Within DFT-PBEsol, Ba2InO3Br (P4/nmm) (-1% isotropic strain within the (001) plane) is found to have a softest optical mode frequency at q = 0 (negative if unstable) of 37.64 1/cm, an average high-frequency dielectric constant of 4.429, a n_avg (long-wavelength limit, mean over directions) of 2.104 and a birefringence Δn (n_e − n_o) of 0.000. Cu3SbS3 (P212121) was studied in DFT-r2SCAN, where its ΔH_f equals -0.28 eV atom⁻¹. When Cu3SbS3 (phase not stated) is measured, the formation enthalpy is -189.3 kJ/mol (298 K, EMF). Within r²SCAN+rVV10, Bi6SnSe10 (R-3m) is found to have a compression modulus of 35 GPa. Sc3PdS (Cmcm) was studied in DFT-r2SCAN (remark: metallic, and in good metals electrons carry most of the heat), where its bulk modulus divided by modulus of rigidity equals 2.15, its v_l equals 5.70 km/s, its transverse speed of sound equals 3.06 km/s, its v_m equals 3.41 km/s, its Debye temperature (Θ_D) equals 375 K and its minimal lattice thermal conductivity (k_min) equals 0.89 W m-1 K-1. Within DFT-r2SCAN, SmHS (P-6m2) is found to have an E(VB) − E(VB−1) of 1.20 eV. Within r²SCAN+U, NiSeO4·H2O (C2/c) is found to have a cell volume per atom of 10.4 Å3/atom. La6SbSe2S3 (C2/m) was studied in r²SCAN+rVV10, where its electronic density of states N(E_F) with SO coupling equals 0.46 per eV per atom. Within r²SCAN+rVV10, C2H12ClNNa2O8P2 (P2_1/m) is found to have a ΔH_f of -1.24 eV atom⁻¹. Within DFT-r2SCAN, Sr3MgRh3 (Cmcm) is found to have a cell volume per atom of 24.7 Å3/atom. Within DFT-r2SCAN, LaIr2In7 (I4/mmm) is found to have a ρλ product along the least favorable axis of 21.0 ×10⁻¹⁶ Ω m². Within DFT-r2SCAN, Hf4Pd15Au (P4/mmm) is found to have an interband ε_2 at 0.5 eV of 20, an interband ε_2 at 0.75 eV of 19, an interband ε_2 at 1 eV of 16, an interband ε_2 at 1.25 eV of 17, an interband ε_2 at 1.5 eV of 17 and an interband ε_2 at 2 eV of 29. Within G₀W₀@r²SCAN, chalcopyrite cadmium germanium diphosphide (against: InP) is found to have a computed E_g^QP (G₀W₀) of 1.72 eV. As measured, CdGeP2 (I-42d) has a band gap of 1.72 eV (chalcopyrite, 300 K, direct, undoped). HfAgZn (I4mm) was studied in DFT-r2SCAN, where its cell volume per atom equals 17.5 Å3/atom. Within r²SCAN+rVV10, Sb3Te5 (Cm) is found to have a cell volume per atom of 32.8 Å3/atom. Within DFT-r2SCAN, barium platinate (BaPtO3) (P6_3mc) (temperature: 600 K) is found to have a median mean free path of heat-carrying phonons of 9.8 nm, a v_median of heat-carrying phonons of 4.4 km/s and a median τ of heat-carrying phonons of 2.2 ps. AuIrS2 (P2/c) was studied in DFT-HSE06, where its computed energy gap equals 1.28 eV. Co2ReO4(OH)3 (P-3) was studied in r²SCAN+U+rVV10, where its layer exfoliation energy equals 12.7 meV Å⁻² and its exfoliation energy without dispersion correction equals 3.2 meV Å⁻². Within r²SCAN+rVV10, FrCuCl3 (C2/c) is found to have a m_e* of 7.80 m₀. Within r²SCAN+rVV10, the orthorhombic titanium monosilicide (001)/rhombohedral Bi2Te2Se(0001) interface (remark: this method failed a lab check: work of separation) is found to have a work of separation of 0.738 J/m². Within r²SCAN+rVV10, UO(P2O7) (C2/m) is found to have a computed energy gap of 1.57 eV. 34.2Ta2O5–33.6BaO–22.8SiO2–9.4ZrO2 glass (mol%) was studied in r²SCAN+rVV10 (remark: a learned potential made the glass), where its high-frequency dielectric constant ε_∞ equals 3.58 and its ε_s equals 15.5. Within r²SCAN+rVV10 with HSE06 band edges, the orthorhombic Bi2GeO5(110)/orthorhombic bismuth indate (100) interface is found to have a valence band step from BiInO3 to Bi2GeO5 of -0.45 eV. Within DFT-r2SCAN, Ca3LaMnBi5 (P4/nmm) is found to have a magnetic moment of 0.00 μ_B/atom. Within r²SCAN+rVV10, Ca2Bi (I4/mmm) (temperature: 300 K) is found to have an intragranular κ_lat along the a axis (grain size 100 nm) of 2.2 W m-1 K-1, a lattice thermal conductivity along the b axis within a single 100 nm grain of 2.2 W m-1 K-1 and a single-grain lattice thermal conductivity κ_l (c axis, 100 nm grain) of 1.3 W m-1 K-1.